compound  symmetry  method  result
BiS3Sb  #160  PBEsol+D3  unit cell volume (hexagonal axes, 15 atoms) 357.8 Å³; volume per atom 23.85 Å³
RhRu5  #12  DFT-PBEsol  unit-cell volume (12 atoms) 160.7 Å³
nickel (Ni)  -  vdW-DF-cx  unit-cell volume 41.71 Å³; number of atoms in the cell 4
zinc selenogallate (ZnGa2Se4)  #160  optB88-vdW  volume of the conventional unit cell (hexagonal axes, Z = 3) 518.4 Å³